{"formula": "Cu2HgSiTe2S2", "sg": "C2", "case": "Te vacancy, in the growth that favours it most", "xc": "r2SCAN with HSE06 band edges", "formation energy with Fermi level at valence band top (charge +2) [eV]": 1.39, "formation energy with Fermi level at valence band top (charge 0) [eV]": 1.04, "formation energy with Fermi level at valence band top (charge -1) [eV]": 1.87, "formation energy with Fermi level at valence band top (charge -2) [eV]": 3.04}
{"formula": "MnFe2Co3", "sg": "P4/mmm", "case": "-1.2% biaxial strain in the (110) plane", "xc": "r²SCAN", "lowest optical phonon at the zone centre (negative if imaginary) [cm⁻¹]": 157.1}
{"formula": "Ga2AlTe3", "sg": "C2/m", "case": "temp. 600 K", "xc": "r2SCAN+rVV10", "lattice thermal conductivity [W/(m K)]": 2.5, "isotopically pure lattice thermal conductivity [W/(m K)]": 2.5, "lattice thermal conductivity in 100 nm grains [W/(m K)]": 1.7, "lattice thermal diffusivity [mm²/s]": 1.9, "isochoric heat capacity [MJ/(m³ K)]": 1.32, "heat capacity weighted anharmonic linewidth percent of frequency": 2.3}
{"formula": "La7BiBr12", "sg": "R-3m", "xc": "r2SCAN+rVV10", "colour CIELAB (L*)": 47, "colour CIELAB (a*)": 1, "colour CIELAB (b*)": -18, "colour CIELAB (C*)": 18}
{"formula": "NaAlSi3O8", "sg": "P-1", "case": "holes in the valence band", "xc": "r2SCAN + SOC", "remark": "The holes are so heavy that they may hop rather than move in bands, which the calculation assumes", "Seebeck coefficient at 900 K (doping 1e+18 per cm³) [μV/K]": 813, "Seebeck coefficient at 900 K (doping 1e+19 per cm³) [μV/K]": 615, "Seebeck coefficient at 900 K (doping 1e+20 per cm³) [μV/K]": 416, "Seebeck coefficient at 900 K (doping 1e+21 per cm³) [μV/K]": 216}
{"formula": "ZrFe5Ga7", "sg": "Imm2", "xc": "r²SCAN", "magnetisation [T]": 0.72, "spin polarisation at Fermi level [%]": -21}
{"formula": "In8C", "sg": "Fm-3m", "xc": "r²SCAN", "formation energy [eV per atom]": 0.38}
{"formula": "PbPdF5", "sg": "C2/c", "xc": "r²SCAN", "electrons per atom (filled shells, Pb 6s)": 1.9, "band centre from the valence band top (filled shells, Pb 6s) [eV]": -5.19, "electrons per atom (filled shells, Pb 6p)": 0.6, "band centre from the valence band top (filled shells, Pb 6p) [eV]": -4.08, "electrons per atom (filled shells, Pd 4d)": 7.9, "band centre from the valence band top (filled shells, Pd 4d) [eV]": -2.82}
{"formula": "Ho2FeC4", "sg": "Ibam", "xc": "r²SCAN", "states at the Fermi level [per eV per atom]": 0.030}
{"formula": "CaCuAs", "sg": "I41md", "xc": "r²SCAN", "volume [Å³ per atom]": 20.1}
{"formula": "Cu3Al (001)/RuAl (110) stack", "xc": "r2SCAN+rVV10", "work of separation [J/m²]": 3.81, "shortest distance across [Å]": 2.30, "contact potential [eV]": -0.04}
{"formula": "Ca3Pd7P4", "sg": "C2/m", "xc": "r²SCAN", "plasma frequency [eV]": 2.73, "rms Fermi velocity [×10⁵ m/s]": 3.30, "resistivity times mean free path [×10⁻¹⁶ Ω m²]": 23.6, "lowest plasma frequency [eV]": 2.04, "highest plasma frequency [eV]": 3.44, "resistivity times mean free path along best axis [×10⁻¹⁶ Ω m²]": 15.0}
{"formula": "Fe2PtGa", "sg": "P4/mmm", "xc": "r²SCAN", "width of hyperbolic range [eV]": 0.00, "mean interband ε2 from 800 to 2500 nm": 39}
{"formula": "Ca6AgAuSn4", "sg": "I4/mmm", "xc": "PET-OMat-S (machine-learned potential)", "volume [Å³ per atom]": 27.3}
{"formula": "C8H20BNaO4", "sg": "P2_12_12", "xc": "r2SCAN+rVV10", "elastic constant (C44) [GPa]": 3.6, "elastic constant (C55) [GPa]": 3.6, "elastic constant (C66) [GPa]": 1.3}
{"formula": "Sr2Pt2O7", "sg": "Fd-3m", "xc": "r²SCAN", "bulk modulus [GPa]": 157}
{"formula": "Si3As2Se3", "sg": "P1", "xc": "r2SCAN+rVV10", "formation energy [eV per atom]": -0.31}
{"formula": "La2Au4Zn5", "sg": "Fmmm", "xc": "r²SCAN", "elastic constant (C44) [GPa]": 36.7, "elastic constant (C55) [GPa]": 44.6, "elastic constant (C66) [GPa]": 33.3}
{"formula": "C14 CeOs2", "sg": "P63/mmc", "xc": "r²SCAN", "shear modulus [GPa]": 26.7, "Young's modulus [GPa]": 77.0, "Poisson ratio": 0.44, "density [g/cm³]": 15.8, "hydrostatic bulk modulus [GPa]": 215, "universal anisotropy index": 0.60}
{"formula": "Cs2BeO2", "sg": "C2/m", "xc": "LDA", "theoretical smallest direct gap [eV]": 2.309}
{"formula": "ZnNi2O4", "sg": "I41/a", "case": "at 600 K", "xc": "r2SCAN+U", "cubic forces at classical thermal displacements percent of harmonic": 22, "four phonon percent of heat carrying phonons scattering": 6, "tunnelling percent of conductivity": 6}
{"formula": "RbSrI2Br", "sg": "P4/mmm", "xc": "r2SCAN shifted to the HSE06 gap + SOC", "onset of direct absorption at 1 per μm [eV]": 4.54, "theoretical onset above band gap [eV]": 0.27, "onset of direct absorption at 10 per μm [eV]": 5.31, "direct absorption at 589 nm [per μm]": 0.00, "efficiency of an ideal solar cell 0.5 μm thick by direct absorption [%]": 0.0}
{"formula": "Li7Mn5O12", "sg": "P-1", "xc": "r2SCAN+U", "mean Bader charge (Li) [e]": 0.90, "mean Bader charge (Mn) [e]": 1.85, "mean Bader charge (O) [e]": -1.30}
{"formula": "BiP3O9 (bismuth metaphosphate)", "sg": "P2_1/c", "case": "temp. 600 K", "xc": "r²SCAN", "frequency below which heat is carried in 100 nm grains (50%) [cm-1]": 50}
{"formula": "Hf2MoNi", "sg": "P4/mmm", "xc": "r²SCAN", "states at Fermi level with spin-orbit coupling [per eV per atom]": 0.80}
{"formula": "Lu2PoS2", "sg": "Immm", "xc": "r2SCAN+rVV10", "electron density of states mass [m_e]": 1.0, "effective density of conduction states at 300 K [per cm³]": 2.6e+19, "distance to the next conduction band [eV]": 0.55, "hole mass [m_e]": 0.31, "hole density of states mass [m_e]": 0.49, "effective density of valence states at 300 K [per cm³]": 8.6e+18}
{"formula": "Sr4MgZn", "sg": "P4/mmm", "xc": "r²SCAN", "electrons per atom (filled shells, Zn 3d)": 10, "band centre from the Fermi level (filled shells, Zn 3d) [eV]": -7.10}
{"formula": "V2Se", "sg": "C2/m", "xc": "r²SCAN", "volume [Å³ per atom]": 15.9}
{"formula": "Mg2Au9Zn", "sg": "P4/mmm", "xc": "r²SCAN", "mean interband ε2 from 800 to 2500 nm": 18}
{"formula": "La4Ir2Br", "sg": "R-3m", "xc": "r2SCAN+rVV10", "field gradient Vzz (Br) [×10²¹ V/m²]": 1.17, "field gradient's asymmetry (Br)": 0.00, "quadrupole coupling size (Br) [MHz]": 8.72, "highest NQR line (Br) [MHz]": 4.36}
{"formula": "Ho2NiSn6", "sg": "Cmmm", "xc": "r²SCAN", "width of hyperbolic range [eV]": 0.00, "mean interband ε2 from 800 to 2500 nm": 38}
{"formula": "Ca5Al2", "sg": "Ibam", "xc": "r²SCAN", "interband ε2 (3 eV)": 5.2, "interband ε2 (5 eV)": 3.0}